DFT results

crystal; symmetry; method; result
Co2Ni3As2; Ibam; DFT (r2SCAN); "avg. Bader charge (Co) 0.15 e; avg. Bader charge (Ni) 0.10 e; avg. Bader charge (As) -0.30 e"
Sr3Ag3Zn8; Immm; DFT (r2SCAN); "avg. Bader charge (Sr) 1.34 e; avg. Bader charge (Ag) -0.51 e; avg. Bader charge (Zn) -0.31 e"
Ru2Rh4Pt3; C2/m; DFT (r2SCAN); "avg. Bader charge (Ru) 0.34 e; avg. Bader charge (Rh) 0.07 e; avg. Bader charge (Pt) -0.32 e"
SrMg4ZnIn2; R-3m; DFT (r2SCAN); "avg. Bader charge (Sr) 1.25 e; avg. Bader charge (Mg) 1.29 e; avg. Bader charge (Zn) -1.65 e; avg. Bader charge (In) -2.37 e"
FrNiAlF6; Imma; r²SCAN+U; "avg. Bader charge (Fr) 0.96 e; avg. Bader charge (Ni) 1.52 e; avg. Bader charge (Al) 2.64 e; avg. Bader charge (F) -0.85 e"
Rb6Sn2S7; P212121; r²SCAN+rVV10; "avg. Bader charge (Rb) 0.82 e; avg. Bader charge (Sn) 1.55 e; avg. Bader charge (S) -1.14 e"
La6RhPt5; C2/m; DFT (r2SCAN); "avg. Bader charge (La) 1.52 e; avg. Bader charge (Rh) -1.54 e; avg. Bader charge (Pt) -1.52 e"
Ca2Ir3Zn; R-3m; DFT (r2SCAN); "avg. Bader charge (Ca) 1.35 e; avg. Bader charge (Ir) -0.97 e; avg. Bader charge (Zn) 0.21 e"
Hf2Ni3Ag; P4mm; DFT (r2SCAN); "avg. Bader charge (Hf) 1.54 e; avg. Bader charge (Ni) -0.79 e; avg. Bader charge (Ag) -0.70 e"
C14H6CuN7; C2221; r²SCAN+rVV10; "avg. Bader charge (Cu) 0.95 e; avg. Bader charge (C) 0.54 e; avg. Bader charge (N) -1.31 e; avg. Bader charge (H) 0.12 e"
ScRu2Sn; P4/mmm; DFT (r2SCAN); "avg. Bader charge (Sc) 1.55 e; avg. Bader charge (Ru) -0.95 e; avg. Bader charge (Sn) 0.35 e"
Hf2Zr3Rh; Cmmm; DFT (r2SCAN); "avg. Bader charge (Hf) 0.19 e; avg. Bader charge (Zr) 0.57 e; avg. Bader charge (Rh) -2.10 e"
RuRh3Al4; Pmmm; DFT (r2SCAN); "avg. Bader charge (Ru) -2.31 e; avg. Bader charge (Rh) -2.02 e; avg. Bader charge (Al) 2.10 e"
Fr3IF2; Immm; r²SCAN+rVV10; "avg. Bader charge (Fr) 0.87 e; avg. Bader charge (I) -0.81 e; avg. Bader charge (F) -0.90 e"
BaMoON2; C2221; DFT (r2SCAN); "avg. Bader charge (Ba) 1.55 e; avg. Bader charge (Mo) 2.36 e; avg. Bader charge (O) -1.27 e; avg. Bader charge (N) -1.32 e"
Rb2MgVBr6; R-3m; r²SCAN+U+rVV10; "avg. Bader charge (Rb) 0.88 e; avg. Bader charge (Mg) 1.72 e; avg. Bader charge (V) 1.35 e; avg. Bader charge (Br) -0.80 e"